Computed values

formula; space group; functional; mean electron effective mass [m_e]
KCuFeS2; I-4m2; r2SCAN; 1.10